DFT results

1. tetragonal NbS2 (No. 136): LDA cell volume 117.0 Å³, number of formula units Z 2
2. orthorhombic LaTeI (No. 59): r²SCAN volume of the unit cell (Z = 2) 273.0 Å³
3. orthorhombic Ga3NAs2 (No. 44): PBE cell volume (Z = 2) 233.7 Å³, volume per atom 19.48 Å³
4. orthorhombic BaTa2Se2S2 (No. 25): r2SCAN+rVV10 conventional cell volume 322.0 Å³, number of atoms in the cell 14
5. rhombohedral Mg2NiZn3 (No. 166): PET-OMat-S (machine-learned potential) unit cell volume (hexagonal axes, Z = 3) 278.1 Å³, volume per atom 15.45 Å³
6. cubic CaHg2 (No. 227): PBE conventional cell volume (24 atoms) 634.8 Å³
7. orthorhombic CoCuAl2 (No. 67): MS-B86bl unit cell volume (Z = 4) 196.5 Å³, volume per atom 12.28 Å³
8. tetragonal Ru3Ni2Al5 (No. 123): PBEsol unit cell volume 126.5 Å³, number of atoms in the cell 10